When KLaF₄ (space group Pnma) is calculated with r²SCAN, the formation energy from the elements is -4.03 eV per atom.
We ran LDA on IrPtPdSi₃ (space group P4mm) and found that its formation energy from the elements is -0.31 eV per atom.
We ran optPBE-vdW on HfSn2S2Se4 (space group Cm) (remark: doubtful: it includes the strain energy of another functional's geometry) and found that its formation energy from the elements is -0.71 eV per atom.
When ZrVO₄ (space group C2/m) is calculated with r2SCAN+U, the formation energy from the elements is -3.10 eV per atom.
When Sr3WN4 (space group Pbca) is calculated with r²SCAN, the formation energy from the elements is -1.18 eV per atom.
When Cu₃InO₆ (space group R3̄m) is calculated with r2SCAN+rVV10, the formation energy from the elements is -0.71 eV per atom.
We ran r²SCAN on Mn₂Co₃Au₃ (space group Pmmm) and found that its formation energy from the elements is -0.08 eV per atom.
We ran r2SCAN+rVV10 on SnC (space group P3̄m1) and found that its formation energy from the elements is 0.05 eV per atom.
When Ni₉CuAl₂ (space group P4/mmm) is calculated with r²SCAN, the formation energy from the elements is -0.26 eV per atom.
We ran TM on RuBC (space group Pmm2) (1 + 1 superlattice) and found that its formation energy from the elements is 0.34 eV per atom.
When KIn₅Cl₆ (space group C2/m) is calculated with r2SCAN+rVV10, the formation energy from the elements is -1.16 eV per atom.
When Ge₄SbTe₅ (space group Immm) is calculated with r2SCAN+rVV10, the formation energy from the elements is 0.01 eV per atom.
When Sc₅MnIr₆ (space group Immm) is calculated with r²SCAN, the formation energy from the elements is -0.99 eV per atom.
When Sc₂MgInC (space group P4/mmm) is calculated with r²SCAN, the formation energy from the elements is -0.51 eV per atom.
When LaPdAuSn (space group P6̄m2) is calculated with r²SCAN, the formation energy from the elements is -0.81 eV per atom.
We ran r²SCAN on SrMg₂InGe (space group I4mm) and found that its formation energy from the elements is -0.47 eV per atom.
When CaCu₂Se₂ (space group P3̄m1) is calculated with SCAN (remark: doubtful: it includes the strain energy of another functional's geometry), the formation energy from the elements is -0.93 eV per atom.
We ran HSE on CuSiP2 (space group I-42d) (remark: doubtful: it includes the strain energy of another functional's geometry) and found that its formation energy from the elements is -0.09 eV per atom.
When LaAuSn (space group F4̄3m) is calculated with r²SCAN, the formation energy from the elements is -0.95 eV per atom.
When full-Heusler Rh2MnSb (space group Fm-3m) is calculated with r²SCAN, the formation energy from the elements is -0.47 eV per atom.
We ran r²SCAN on LaMgNiN₃ (space group P2₁/m) and found that its formation energy from the elements is -0.62 eV per atom.
We ran r²SCAN on monoclinic InVO₄ (space group C2/m) and found that its formation energy from the elements is -2.26 eV per atom.
We ran TM on RuNi3Al4 (space group P4/mmm) and found that its formation energy from the elements is -0.66 eV per atom.
When Hf3Ni2Si3 (space group Cmcm) is calculated with r²SCAN, the formation energy from the elements is -0.90 eV per atom.